Computed values

trigonal SnPBr [P3m1] / rVV10 / unit cell volume 82.52 Å³ / number of atoms in the cell 3